Calculated properties

| compound | space group | case | measured | method | theoretical smallest direct gap [eV] |
|---|---|---|---|---|---|
| rhombohedral barium titanium oxide | - | under 5 GPa | BaTiO3 (tetragonal, P4mm) at ambient pressure: smallest direct gap = 3.05 eV (single crystal, 298 K, from k^2 extrapolation, optical absorption edge) | GW (G₀W₀@LDA) | 3.719 |
| cristobalite-type boron orthophosphate | - | +1% biaxial strain parallel to (110) | - | HSE06@PBE | 9.655 |
| potassium zinc arsenide K4ZnAs2 | R-3m | under 1.5 GPa | - | PBEsol | 1.024 |
| ordered In0.75Ga0.25Te0.5Se0.5 | Cm | - | - | HSE06 | 0.842 |